First-principles data

Calculations on Sr2HfGeO6 (space group I4/m) with HSE06 yield a computed energy gap of 6.40 eV.
Calculations on rhombohedral LiLaSe2 (space group R-3m, no. 166) with r2SCAN yield a cell volume per atom of 26.1 Å3/atom.
Calculations on monoclinic CsAg2BrCl2 (space group P2_1/m, no. 11) with r2SCAN+rVV10 yield an energy offset between the first and second valence bands of 0.02 eV.
Calculations on orthorhombic Cu11P3 (space group Amm2, no. 38) with r2SCAN yield an unscreened Drude plasma frequency ħω_p of 3.79 eV, a lowest principal unscreened plasma frequency of 2.32 eV, a lowest volume plasmon energy Ep of 17.34 eV, a LSPR quality factor −ε′/ε″ (λ = 633 nm) of 0.07, an opaque-surface solar absorptance α_sol of 40 % and a fraction of daylight transmitted by a 10-nm-thick film of 21 %.
Calculations on the trigonal Sr3Te2S(10-11) surface (space group P-3m1, no. 164) (terminated by a half-occupied layer of S over Sr) with r2SCAN+rVV10 yield a γ_surf of 0.69 J m⁻².
Calculations on cubic TiPt2Zn (space group Fm-3m, no. 225) with r2SCAN yield a density of 13.98 g/cm3, an energy relative to the most stable decomposition products of 88 meV atom⁻¹, a crystal binding energy relative to isolated atoms of 5.20 eV/atom and a density of states at the Fermi energy of 0.59 per eV per atom.
With r2SCAN+U, we obtain for Fe4O(PO4)2 (space group P21/c) an electron density-of-states effective mass of 0.55 mₑ, a NC (300 K) of 1e+19 per cm³, a splitting between the lowest CB and the next like-spin CB of 0.25 eV, an energy offset to the CBM of the other spin channel of 0.05 eV, a density-of-states mass md* for holes of 11 mₑ and a hole effective density of states (Nv) at room temperature of 9.2e+20 per cm³.
With r2SCAN, we obtain for orthorhombic YWO4 (space group Cmmm, no. 65) a net spin moment of 0.00 Bohr magnetons per atom.